First-principles data

Ni₂PtRu₆ in P-3m1, no. 164; r²SCAN; cell volume 119.0 Å³; number of atoms in the cell 9
Sc2W in I4/mmm; rMS-RPBEl; volume of the unit cell 129.1 Å³; number of atoms in the cell 6
Mg2YPd4Al in R-3m; r²SCAN; unit cell volume (hexagonal axes) 405.8 Å³; number of atoms in the cell 24
Cu₅CaSi in P4/mmm, no. 123; r²SCAN; conventional cell volume (Z = 1) 104.0 Å³; volume per atom 14.85 Å³